Computed values

r2SCAN with HSE06 band edges predicts that a missing Mg atom in tetragonal TiMgCu2S4 (I-42m) (defect formation energy minimized over growth conditions) (remark: further charges may be stable) has a defect formation energy at mid-gap of 0.76 eV.
r2SCAN+rVV10 with HSE06 band edges gives Al on Sb's site in Sb2Se3 (C2/m) (site 4i at 0.3 0 0.86, in the growth that favours it most) (remark: further charges may be stable) a defect formation energy at mid-gap of -0.01 eV.
r2SCAN with HSE06 band edges gives a Cr atom occupying a Ca lattice site in monoclinic Ca2Ba3Si2N6 (C2/c) (defect formation energy minimized over growth conditions) (remark: further charges may be stable) a defect formation energy at mid-gap of 2.15 eV.
r2SCAN with HSE06 band edges gives interstitial Li in KPO3 (P21/c) (in the growth that favours it most) (remark: further charges may be stable) a defect formation energy at mid-gap of 0.39 eV.
r2SCAN+rVV10 with HSE06 band edges predicts that interstitial Mg in rhombohedral ZnMgSe2 (R3m) (defect formation energy minimized over growth conditions) (remark: further charges may be stable) has a defect formation energy at mid-gap of 1.24 eV.
r2SCAN with HSE06 band edges gives interstitial O in Sr2In2O5 (C2/m) (in the growth that favours it most) a defect formation energy at mid-gap of 1.97 eV.
r2SCAN with HSE06 band edges gives F on O's site in SnTaO3 (C2) (site 4c at 0.15 0.63 0.34, in the growth that favours it most) (remark: further charges may be stable; Its formation energy is below zero at every Fermi level, so either the crystal takes up this defect in bulk, or a competing phase that would limit it isn't listed) a defect formation energy at mid-gap of -0.60 eV.
r2SCAN with HSE06 band edges predicts that a Ge atom occupying an As lattice site in orthorhombic Al2Ga2As2O9 (Pbam) (defect formation energy minimized over growth conditions) has a defect formation energy at mid-gap of 1.33 eV.
r2SCAN with HSE06 band edges predicts that S on F's site in BaZn(CO3)F2 (P63/m) (in the growth that favours it most) (remark: further charges may be stable) has a defect formation energy at mid-gap of 2.49 eV.
r2SCAN+rVV10 with HSE06 band edges gives a missing Ti atom in monoclinic TiHf2S6 (C2/m) (defect formation energy minimized over growth conditions) a defect formation energy at mid-gap of 2.48 eV.
r2SCAN with HSE06 band edges gives a missing Bi atom in perovskite BiSrO3 (Wyckoff position 2d (0.5, 0, 0.5), chemical potentials set by the host's decomposition products) (remark: further charges may be stable) a defect formation energy at mid-gap of 1.95 eV.
r2SCAN with HSE06 band edges predicts that a Mg atom occupying an Al lattice site in orthorhombic AlInN2 (Pna2_1) (assuming phase equilibrium with the bulk decomposition products) (remark: further charges may be stable) has a defect formation energy at mid-gap of 1.35 eV.
r2SCAN with HSE06 band edges gives Ga on a lattice site in type-II clathrate germanium (Wyckoff site 96g, x = 0.07, y = 0.07, z = 0.37, growth conditions minimizing the defect's E_form) a defect formation energy at mid-gap of 0.54 eV.
r2SCAN with HSE06 band edges gives interstitial Zr in monoclinic zirconium fluoride (P2_1/c) (defect formation energy minimized over growth conditions) (remark: further charges may be stable) a defect formation energy at mid-gap of -6.25 eV.
r2SCAN with HSE06 band edges predicts that a Fe atom occupying a Ni lattice site in lapieite (NiCuSbS3) (defect formation energy minimized over growth conditions) (remark: further charges may be stable) has a defect formation energy at mid-gap of 0.90 eV.
r2SCAN+rVV10 with HSE06 band edges predicts that a missing N atom in triclinic C18H15CrNO3 (P-1) (assuming phase equilibrium with the bulk decomposition products) has a defect formation energy at mid-gap of 1.46 eV.
r2SCAN with HSE06 band edges predicts that a Te atom occupying a Sb lattice site in α-silver antimony sulfide (C2/c) (defect formation energy minimized over growth conditions) has a defect formation energy at mid-gap of 0.60 eV.
r2SCAN with HSE06 band edges predicts that Co on Mg's site in BaSr2MgSi2O8 (P-3m1) (in the growth that favours it most) (remark: further charges may be stable) has a defect formation energy at mid-gap of 0.31 eV.
r2SCAN with HSE06 band edges gives Ag vacancy in Ag3SbS4 (I-42m) (site 2a at 0 0 0, in the growth that favours it most) a defect formation energy at mid-gap of 0.68 eV.
r2SCAN with HSE06 band edges predicts that Eu on Li's site in Li8N2Te (I41md) (site 8b at 0 0.15 0.18, in the growth that favours it most) has a defect formation energy at mid-gap of 1.53 eV.
r2SCAN with HSE06 band edges gives Mg on Pr's site in Pr2MoB2O9 (P-1) (site 2i at 0.13 0.42 0.31, in the growth that favours it most) a defect formation energy at mid-gap of 1.86 eV.
r2SCAN with HSE06 band edges gives a Mg atom occupying a Tb lattice site in alpha-terbium sesquisulfide (Wyckoff 4c, x = 0.01, y = 0.25, z = 0.19, in the chemical potential limit that most favors the defect) a defect formation energy at mid-gap of 1.06 eV.
r2SCAN with HSE06 band edges predicts that a N atom occupying an O lattice site in triclinic Mo10Ag6O33 (P-1) (Wyckoff position 2i (0.19, 0.18, 0.52), chemical potentials set by the decomposition products) has a defect formation energy at mid-gap of 3.72 eV.
r2SCAN+rVV10 with HSE06 band edges predicts that a Mg-on-Cd antisite defect in cubic Cd3MgS4 (P-43m) (defect formation energy minimized over growth conditions) has a defect formation energy at mid-gap of 0.07 eV.
r2SCAN with HSE06 band edges gives Al on C's site in Mg2B24C (P-4n2) (in the growth that favours it most) (remark: further charges may be stable) a defect formation energy at mid-gap of 5.80 eV.
r2SCAN with HSE06 band edges predicts that Sc vacancy in 2H-CuScO2 (P63/mmc) (in the growth that favours it most) (remark: further charges may be stable) has a defect formation energy at mid-gap of 1.32 eV.
r2SCAN+rVV10 with HSE06 band edges predicts that interstitial Te in Sr3Te2S (I4/mmm) (in the growth that favours it most) (remark: further charges may be stable) has a defect formation energy at mid-gap of 0.36 eV.
r2SCAN with HSE06 band edges gives a missing Li atom in rhombohedral TaLi7O6 (R3) (9b lattice site, (x, y, z) = (0.02, 0.73, 0.56), growth limit where this defect forms most easily) (remark: further charges may be stable) a defect formation energy at mid-gap of -0.37 eV.
r2SCAN+rVV10 with HSE06 band edges predicts that a missing Hg atom in cubic ZnHg3S4 (P-43m) (defect formation energy minimized over growth conditions) (remark: further charges may be stable) has a defect formation energy at mid-gap of 1.77 eV.
r2SCAN+rVV10 with HSE06 band edges gives a missing Hf atom in 1T-hafnium disulphide (defect formation energy minimized over growth conditions) a defect formation energy at mid-gap of 3.09 eV.
r2SCAN with HSE06 band edges predicts that C on P's site in MgCdSi2P4 (I-4) (in the growth that favours it most) (remark: further charges may be stable) has a defect formation energy at mid-gap of 2.10 eV.
r2SCAN with HSE06 band edges predicts that interstitial O in Al4CO4 (Cmc21) (in the growth that favours it most) (remark: further charges may be stable) has a defect formation energy at mid-gap of 4.59 eV.